Zn5Pr [P6/mmm] was studied in r2SCAN, where its electron-phonon resistivity at 300 K equals 30.0 μΩ cm.
Pd2CuO5 [C2/c] was studied in r²SCAN+U, where its site-resolved magnetic moment (Cu) equals 0.62 μB.
Cu2RbFrTe2 [Cm] was studied in r²SCAN+rVV10 shifted to the HSE06 gap, where its theoretical blueshift of the absorption onset from the bandgap equals 0.46 eV, its absorption threshold for vertical transitions at α = 10 μm⁻¹ equals 2.97 eV, its linear absorption coefficient (direct transitions, 589 nm) equals 1.8 per μm and its limiting efficiency of a 0.5-micrometre-thick solar cell based on the direct absorption spectrum equals 23.1 %.
Within a dielectric-dependent hybrid+SOC, the interface of β-(Al0.625Ga0.375)2O3 with β-AlGaO3 grown on β-Al0.5Ga1.5O3(−201) is found to have a conduction band offset ΔEc (positive if lower in β-(Al0.625Ga0.375)2O3) of -0.200 eV, a theoretical Eg(β-(Al0.625Ga0.375)2O3) of 6.515 eV and a theoretical Eg(β-AlGaO3) of 6.225 eV.
ordered MoSe0.5S1.5 [P3m1] was studied in r²SCAN+D4, where its magnetic moment per atom equals 0.00 Bohr magnetons per atom.
Within r2SCAN, the 193Ir Mössbauer spectrum of IrIn5 [I4/mcm] is found to have a chemical isomer shift of Ir relative to iridium metal of -1.16 mm/s.
TaP2 [C2/m] was studied in r2SCAN, where its lowest optical-branch frequency at the BZ center (negative for an imaginary mode) equals 145.2 cm-1.
Si on V's site in HfV2O7 [Pa-3] was studied in HSE06 (remark: further charges may be stable), where its trap level Et − Ev (+/0) equals 0.36 eV, its trap depth Ec − Et (+/0) equals 3.78 eV, its trap level Et − Ev (0/−) equals 0.99 eV and its trap depth Ec − Et (0/−) equals 3.15 eV.
Pd2CuIn [Pmmn] was studied in r2SCAN, where its average interband ε₂ between 800 and 2500 nm equals 13.
Within r2SCAN, AlPt12Sc3 [P4/mmm] is found to have a ρλ along the worst axis of 19.5 ×10⁻¹⁶ Ω m².
Ge4Si3C [Pm] ((100) biaxial strain, ε = -2.4%) was studied in HSE06, where its theoretical band gap Eg equals 0.00 eV.
Within r²SCAN+rVV10, TlLiO [R-3m] is found to have a VB1–VB2 splitting of 0.51 eV.